Calculated properties

compound	space group	theory	result
NiCuSn4	P4/mmm, #123	HSE06	volume of the unit cell (6 atoms) 126.9 Å³
Li3Pt3H4	Pmmm, #47	r2SCAN	unit-cell volume (Z = 1) 92.90 Å³
HfPtSi	F-43m, #216	LDA	cell volume V (12 atoms) 215.8 Å³
CoAl4	R-3m	PBEsol	cell volume V (hexagonal axes) 217.0 Å³; number of formula units Z 3
CoNi7Si8	P-1, #2	r2SCAN	volume of the unit cell 379.2 Å³; number of formula units Z 2
Ga2B2SbP3	Fmm2, #42	PET-OMat-S (machine-learned potential)	conventional cell volume (Z = 4) 560.7 Å³
Sr3Ta2O8	C2/c, #15	r2SCAN	unit cell volume (52 atoms) 795.6 Å³
CoNi2Ga3	P4/mmm, #123	HSE06	cell volume 70.93 Å³; number of atoms in the cell 6